Computed values

Y5BSe4 (space group I4/m) by r2SCAN meta-GGA → real dielectric function ε1(633 nm) 1.8, imaginary dielectric function ε2(633 nm) 6.1
orthorhombic SnGa2ZnSr (space group Imm2, no. 44) by r2SCAN meta-GGA → lightness (L*) 79, a* value 4, b* -4, C* (CIELAB color) 6
VCoIrSi3 (space group R3m), 1 + 1 superlattice by mBEEF → density of states within about 0.4 eV of the Fermi energy 0.581 states/eV per atom
CaMnPF (space group P4/nmm) by r2SCAN meta-GGA → enthalpy of formation -2.23 eV/atom
tetragonal Al4C2SSe (space group I-4, no. 82) by GGA-PBEsol → c13 86.89 GPa, c33 157.7 GPa, c44 90.26 GPa, νH 0.260, isotropic aggregate VP 7.832 km s⁻¹, transverse elastic wave velocity in the polycrystal 4.460 km s⁻¹
La8Ru2Ir3 (space group C2/m) by r2SCAN meta-GGA → enthalpy of formation -0.51 eV/atom
Sr3MgGa (space group Cmcm) by r2SCAN meta-GGA → size of the Ga NMR quadrupolar coupling CQ 4.74 MHz, frequency of the uppermost Ga NQR line 2.40 MHz
trigonal Co2Ac3NaO9 (space group P321, no. 150) by r²SCAN+U → ab-plane effective electron mass 0.89 m0, electron effective mass along [001] 14 m0
TaNi3 deposited on 3C-SiC(110) by r²SCAN with HSE06 band edges (remark: this method failed its lab check) → Schottky barrier to the conduction band 0.69 eV, Schottky barrier to the valence band 1.53 eV
hexagonal carborundum (space group P6_3mc, no. 186), diffusion of silicon-site phosphorus via silicon vacancies, 4H, doubly negative, unpaired electrons: 1 by r2SCAN meta-GGA → Em in the (0 0 1) plane 3.36 eV, highest transition state energy for dopant hopping 3.36 eV, activation barrier for 3D migration (upper bound) 4.46 eV
rhombohedral Ti4MnSe8 (space group R-3m, no. 166) by HSE06 hybrid DFT → calculated smallest direct gap 0.29 eV
rhombohedral TiHf3S8 (space group R-3m, no. 166) by HSE06 hybrid DFT → high-frequency relative permittivity 7.49, n 2.74, birefringence Δn 0.886, sub-gap reflectivity R 0.216, electronic polarizability 43.5 Å³ per formula unit
tetragonal Sn4IrRh3Sr2 (space group P-4m2, no. 115), Ir-193 Moessbauer spectrometry by r2SCAN meta-GGA → δIS (Ir, rel. to Ir metal) -0.56 mm/s
NbRhIrZn (space group F-43m) by r2SCAN meta-GGA → Nb 4d orbital occupancy per atom 4.2, EF-referenced center of mass of the occupied Nb 4d partial DOS -3.89 eV, Rh 4d orbital occupancy per atom 8.4, EF-referenced center of mass of the occupied Rh 4d partial DOS -3.39 eV, Ir 5d orbital occupancy per atom 8.1, EF-referenced center of mass of the occupied Ir 5d partial DOS -3.68 eV
hexagonal Ga3Co2Hf (space group P6/mmm, no. 191) by r2SCAN meta-GGA → NN Co–Ga separation 2.43 Å, NN Hf–Co separation 2.88 Å
Hf6ZrSnO16 (space group P-42m), (111) surface by r2SCAN meta-GGA → γ_surf 1.11 J/m²